With HSE06 + spin-orbit coupling, we obtain for electrons in BaMgSiO4 in P63 a S (300 K, doping 1e+18 cm⁻³) of -391 μV K⁻¹, a S (300 K, doping 1e+19 cm⁻³) of -204 μV K⁻¹ and a S (300 K, doping 1e+20 cm⁻³) of -70 μV K⁻¹.